DFT results

Within r2SCAN+rVV10, K₂MgNp₂Se₆ (C2/m) is found to have an average volume per atom of 30.4 Å3/atom.